At the r2SCAN meta-GGA level, monoclinic LaZnB5O10 (lanthanum zinc pentaborate) [P21/c] shows a 5d orbital population per La atom (occupied states) of 1.1, a VBM-referenced center of mass of the occupied La 5d partial DOS of -2.85 eV, a 4f orbital population per La atom (occupied states) of 0.2, a VBM-referenced center of mass of the occupied La 4f partial DOS of -1.88 eV, a 3d orbital population per Zn atom (occupied states) of 10 and a VBM-referenced center of mass of the occupied Zn 3d partial DOS of -4.02 eV. At the r2SCAN+rVV10 with HSE06 band edges level, the Mn_{Ga} defect in hexagonal GaNa3K6Sb4 [P63/mmc] (growth conditions most conducive to defect formation) shows an E_form at the VBM (q = -2) of 2.67 eV and an E_form at the VBM (q = -3) of 4.23 eV. According to HSE06 hybrid DFT, HfFeNi4 [R3m] has a magnetization M of 0.87 μB/atom. At the r2SCAN meta-GGA level, orthorhombic CuY2O4 [Cmce] shows an antiferromagnetic transition temperature of 219 K, a mean-field critical temperature of 417 K, an asymptotic Curie temperature of -244 K, a magnon bandwidth of 443 meV and a maximum spin wave speed c_max of 150 km/s. According to r2SCAN meta-GGA, cubic IrRuHfSc [F-43m] has an average Sc Bader charge of 1.60 e, an average Hf Bader charge of 1.68 e, an average Ru Bader charge of -1.24 e and an average Ir Bader charge of -2.04 e. According to HSE06 hybrid DFT, orthorhombic Co3Fe3Pd2Pt2 [Pmm2] (superlattice, 1/1 stacking) has a magnetization M of 1.71 μB/atom. At the r2SCAN meta-GGA level, trigonal HfSiCSn [P3m1] (keeping the GeSiCSn lattice) shows a mean NN distance of 2.122 Å and an average Hf-site bond length (4 nearest neighbors) of 2.309 Å. According to r2SCAN+rVV10 shifted to the HSE06 gap, C22H28Cd2Cl2N4O6 [P-1] has a n(0) of 1.69, an electronic dielectric constant of 2.84, an index of refraction at 589 nm of 1.72, a birefringence in the long-wavelength limit of 0.278, a birefringence Δn at 589 nm of 0.319 and an Abbe no. of 26. According to r2SCAN with HSE06 band edges, the Si_{i} defect in monoclinic NaCaSiO4H [P21] has an emission FWHM at 300 K for hole capture in charge state -2 of 0.79 eV. At the r2SCAN meta-GGA level, Dy4Rh7Ge6 [Im-3m] shows a root-mean-square displacement of Dy along one axis at 298 K of 0.078 Å, a root-mean-square displacement of Rh along one axis at 298 K of 0.066 Å and a root-mean-square displacement of Ge along one axis at 298 K of 0.070 Å. At the HSE06 hybrid DFT level, monoclinic ordered PdTe1.6Se0.4 [Cm] shows a calculated SOC-corrected band gap of 0.00 eV. At the r2SCAN meta-GGA level, orthorhombic ZrSb [Cmcm] shows a 4d orbital population per Zr atom (occupied states) of 3.1, a zirconium 4d band centre (filled states only, Fermi level at zero) of -1.82 eV, a 5s orbital population per Sb atom (occupied states) of 1.5, an antimony 5s band centre (filled states only, Fermi level at zero) of -9.55 eV, a 5p orbital population per Sb atom (occupied states) of 3.6 and an antimony 5p band centre (filled states only, Fermi level at zero) of -2.92 eV. According to HSE06 hybrid DFT, the H_{i} defect in orthorhombic Rb2Pt(CN)4 (rubidium tetracyanoplatinate) [Imma] has a (+/0) defect level above the top of the valence band of 2.44 eV, a (+/0) defect level below the bottom of the conduction band of 1.04 eV, a (0/-) defect level above the top of the valence band of 3.08 eV and a (0/-) defect level below the bottom of the conduction band of 0.41 eV. At the HSE06 hybrid DFT level, Fd-3m Ge(110) on F-43m CuBr(110) (remark: not checked against measurements) shows a VBM of Ge relative to CuBr of 0.99 eV and a CBM of Ge relative to CuBr of -0.47 eV. As measured, the interface of Ge with CuBr has a valence band offset of 0.7 eV (Ge's edge is the higher, photoemission) and a conduction band offset of 1.6 eV (CuBr's edge is the higher, photoemission). At the HSE06 hybrid DFT level, monoclinic PuTl2Se3 [C2/m] shows a calculated E_g of 0.32 eV. At the r2SCAN+rVV10 level, orthorhombic Pd3Rb2Se4 [Fmmm] shows a m_e* of 0.76 m0. According to r2SCAN+U, Li4MnTiO6 [C2] has a B/G ratio of 1.45, a longitudinal sound velocity v_L of 7.91 km/s, a transverse acoustic velocity of 4.74 km/s, an average speed of sound of 5.24 km/s, a characteristic Debye temperature Θ of 763 K and a minimum phonon thermal conductivity of 2.3 W m-1 K-1. According to r2SCAN+rVV10, monoclinic potassium hexachlorotellurate has a K-projected mean phonon frequency of 97 cm^-1, a Te-projected mean phonon frequency of 141 cm^-1 and a Cl-projected mean phonon frequency of 141 cm^-1. At the r2SCAN+rVV10 with HSE06 band edges level, a VNi3(001) (I4/mmm) contact to AlInAs2(100) (P-4m2) [zincblende (110)] (remark: this method failed a lab check: a barrier's change between two metals on one substrate) shows an E_c − E_F at the interface of 0.333 eV and an E_F − E_v at the interface of 1.06 eV. At the r2SCAN+rVV10 level, tetragonal In2SeS2 [I41md] shows a lattice thermal conductivity along the a axis at 300 K from the Boltzmann transport equation with r2SCAN of 1.45 W m-1 K-1, a lattice thermal conductivity along the b axis at 300 K (BTE, r2SCAN) of 1.45 W m-1 K-1, a c-axis κ_lat at 300 K from first-principles Boltzmann transport (r²SCAN) of 1.28 W m-1 K-1, a r2SCAN BTE mean free path Λ_50 at 50% thermal conductivity accumulation at 300 K of 18.5 nm, an average lattice thermal conductivity κ_L at 300 K without isotope scattering (Boltzmann transport equation, r2SCAN) of 1.40 W m-1 K-1 and a four-phonon contribution to the total scattering rate of heat-carrying phonons at 300 K (BTE, r2SCAN) of 33.9 %. At the r2SCAN+rVV10 level, cubic TaAg3Te4 [P-43m] shows an elastic constant C11 of 42.4 GPa, an elastic constant C12 of 12.5 GPa and an elastic constant C44 of 8.3 GPa. According to r2SCAN meta-GGA, orthorhombic Mn4MgGe3 [Cmmm] has a largest atom-resolved magnetic moment of 3.54 μ_B, a μ_0M of 0.00 T, a magnitude of the spin polarisation P at the Fermi energy of 0.00 % and an E(lowest non-FM order) − E(FM) of -50 meV per magnetic atom. At the r2SCAN with HSE06 band edges level, interstitial O in B-type Sc2O3 [C2/m] shows a zero-phonon line energy E_ZPL for capture of a hole by the defect with charge -1 of 2.73 eV and a relaxation energy for hole capture in charge state -1 of 2.43 eV. According to r2SCAN+U, rhombohedral CrNiF6 [R-3] (at T = 300 K) has a lattice thermal conductivity of 7.7 W m-1 K-1, a lattice thermal conductivity κ_pure of isotopically pure material of 7.7 W m-1 K-1, a lattice thermal conductivity κ_L for 100 nm grains of 5.7 W m-1 K-1, a phonon thermal diffusivity D_ph of 2.7 mm²/s, an isochoric heat capacity per unit volume of 2.87 MJ/(m³ K) and an anharmonic linewidth/frequency (heat-capacity-weighted, %) of 2.3.